Simulation summary

| Formula | Symmetry | Method | Remark | Enthalpy of mixing ΔH_mix from the P4mm end members K2Li2SSe and K2Na2SSe [meV per atom] |
|---|---|---|---|---|
| K4NaLi3S2Se2 | Fmm2 | HSE06 | doubtful: it includes the strain energy of another functional's geometry | 14.32 |